DFT results

formula & symmetry & theory & remark & result \\
\hline
HNZr & P4₂22 & HSE06 & doubtful: it includes the strain energy of another functional's geometry & energy relative to the F-43m order 249.7 meV/atom \\
CGa₂Nb₆ & I4/mmm & PET-OMat-S (machine-learned potential) & - & bulk modulus 170 GPa \\